La2Zn4In3Ga in P-4m2 by r²SCAN -> ħω_p 4.67 eV, square root of the mean-square Fermi velocity 7.83 ×10⁵ m/s, ρ·λ 18.3 ×10⁻¹⁶ Ω m², ħω_p,min 4.03 eV, maximum plasma frequency 4.96 eV, resistivity scaling figure of merit ρλ for the best axis 16.7 ×10⁻¹⁶ Ω m²
Ta2PdS5 in Cmcm by r2SCAN+rVV10 -> ħω_p 0.27 eV, square root of the mean-square Fermi velocity 1.40 ×10⁵ m/s, ħω_p,min 0.11 eV, maximum plasma frequency 0.42 eV, resistivity scaling figure of merit ρλ for the best axis 467 ×10⁻¹⁶ Ω m²
SrCuAs<sub>2</sub> in I4/mmm by r²SCAN -> ħω_p 4.74 eV, square root of the mean-square Fermi velocity 5.79 ×10⁵ m/s, ρ·λ 15.6 ×10⁻¹⁶ Ω m², ħω_p,min 1.09 eV, maximum plasma frequency 5.75 eV, resistivity scaling figure of merit ρλ for the best axis 10.9 ×10⁻¹⁶ Ω m²
Sc<sub>4</sub>RhPt<sub>2</sub> in R-3m by r²SCAN -> ħω_p 3.79 eV, square root of the mean-square Fermi velocity 5.36 ×10⁵ m/s, ρ·λ 18.8 ×10⁻¹⁶ Ω m², ħω_p,min 3.64 eV, maximum plasma frequency 3.86 eV, resistivity scaling figure of merit ρλ for the best axis 17.9 ×10⁻¹⁶ Ω m²